Computed values

Task: estimate the r²SCAN+rVV10 result for KCuHg2Br6 in P1.
Answer: cell volume V (Z = 1) 318.1 Å³

Task: estimate the DFT-r2SCAN result for BaPaOF5 in C2.
Answer: cell volume V 707.0 Å³ and number of atoms in the cell 48

Task: estimate the DFT-r2SCAN result for Y2H2O2SeS in Pm.
Answer: cell volume V 144.6 Å³, number of formula units Z 1 and volume per atom 18.08 Å³

Task: estimate the OFR2 result for BeGeAs2 in I-42d.
Answer: cell volume V (Z = 4) 314.8 Å³ and volume per atom 19.67 Å³

Task: estimate the SevenNet-0 (machine-learned potential) result for SiSn in Imm2.
Answer: cell volume V 327.4 Å³ and number of formula units Z 6

Task: estimate the MACE-MPA-0 (machine-learned potential) result for UCoGa in P-62m.
Answer: cell volume V (9 atoms) 150.2 Å³

Task: estimate the DFT-HSE06 result for ScMo2Al3In in Fmm2.
Answer: cell volume V (Z = 4) 481.9 Å³ and volume per atom 17.21 Å³

Task: estimate the DFT-r2SCAN result for LaRhGeSi in Cmcm.
Answer: cell volume V (Z = 4) 320.8 Å³

Q: What does BKS (force field) give for β-cristobalite SiO2 in I-42d (remark: doubtful)?
A: The cell volume V (Z = 4) is 203.1 Å³.

Task: estimate the DFT-PBE result for MoB2O6 in I4_1.
Answer: cell volume V 1006 Å³ and number of atoms in the cell 36

Q: What does r²SCAN+rVV10 give for Ta4Ni5Ge5 in I-4?
A: The cell volume V (28 atoms) is 448.6 Å³ and the volume per atom is 16.02 Å³.

Q: What does r²SCAN+U give for SrMnSeO6 in P312?
A: The cell volume V (9 atoms) is 113.0 Å³.

Q: What does r²SCAN+U give for FeIn2O4 in I4_1/amd?
A: The cell volume V is 363.7 Å³ and the number of atoms in the cell is 28.

Q: What does DFT-r2SCAN give for Be2Mn2Al3Rh5Se16 in P2?
A: The cell volume V is 561.1 Å³ and the number of formula units Z is 1.

Q: What does DFT-r2SCAN give for Hf2PSe2 in R-3m?
A: The cell volume V (hexagonal axes) is 339.6 Å³ and the number of formula units Z is 3.

Task: estimate the EAM (force field) result for β′-AgMg.
Answer: cell volume V (2 atoms) 39.34 Å³